{"formula": "famatinite Cu3SbS4", "xc": "GGA-PBEsol", "conventional cell volume [Å³]": 303.8, "number of atoms in the cell": 16}
{"formula": "Hf3AgCu2Zn3", "sg": "P-62m", "xc": "r²SCAN", "conventional cell volume [Å³]": 147.5, "number of formula units Z": 1}
{"formula": "tetragonal intermetallic UFeIr2", "sg": "P4/mmm, tetragonal", "xc": "r²SCAN", "conventional cell volume (4 atoms) [Å³]": 64.12}
{"formula": "NbVO5", "sg": "Pmn21", "xc": "r²SCAN", "conventional cell volume [Å³]": 183.6, "number of atoms in the cell": 14}
{"formula": "tetragonal calcium zinc indium nitride (CaZn3In4N4)", "sg": "I4mm, tetragonal", "xc": "r²SCAN", "conventional cell volume [Å³]": 399.3, "number of formula units Z": 2}
{"formula": "cubic nickel zinc carbide (Ni3ZnC)", "sg": "Pm-3m, cubic", "xc": "r²SCAN", "conventional cell volume [Å³]": 52.00, "number of formula units Z": 1}
{"formula": "Ir2NiAg2", "sg": "R-3m", "xc": "PET-OMat-S (machine-learned potential)", "conventional cell volume (hexagonal axes, Z = 3) [Å³]": 224.5}
{"formula": "hexagonal titanium iron antimonide (Ti2FeSb2)", "sg": "P-6m2, hexagonal", "xc": "r²SCAN", "conventional cell volume (Z = 1) [Å³]": 93.55}